compound & theory & remark & result \\
\hline
Si (110) with a BaF$_2$ (111) overlayer, fit 2 & r2SCAN+rVV10 & - & W$_{sep}$ 0.852 J m-2; d$_{min}$ (film–substrate) 1.72 angstrom; interface dipole potential step ΔV -2.42 eV \\
PtP$_2$ (100) with a Ca (100) overlayer & r2SCAN+rVV10 & this method failed a lab check: work of separation & W$_{sep}$ 2.47 J m-2 \\
P63/mmc PtSn(10-10) on R3m InSe(0001) & r2SCAN+rVV10 & this method failed a lab check: work of separation & W$_{sep}$ 0.310 J m-2 \\
Gd$_2$O$_3$ (110) with a LuMg (110) overlayer & r2SCAN+rVV10 & this method failed a lab check: work of separation & W$_{sep}$ 2.00 J m-2 \\
In$_2$Ge$_2$O$_7$ (111) with a HfH$_2$ (101) overlayer & r2SCAN+rVV10 & this method failed a lab check: work of separation & W$_{sep}$ 2.56 J m-2 \\
NbO (100) with a CoSi (100) overlayer & r2SCAN+rVV10 & - & W$_{sep}$ 4.33 J m-2; d$_{min}$ (film–substrate) 2.41 angstrom; work function of CoSi minus that of NbO 1.25 eV \\
CuAu (101)–In$_2$O$_3$ (0001) (corundum structure) interface & r2SCAN+rVV10 & this method failed a lab check: a work of adhesion's change between two substrates & W$_{sep}$ 1.16 J m-2; W$_{ad}$ (capped at 2γ_metal) 1.16 J m-2; Young–Dupré contact angle 100 degrees \\
Cs$_2$S (101) with a TlBiS$_2$ (0001) overlayer & r2SCAN+rVV10 & - & W$_{sep}$ 0.523 J m-2; d$_{min}$ (film–substrate) 2.66 angstrom; interface dipole potential step ΔV 1.77 eV \\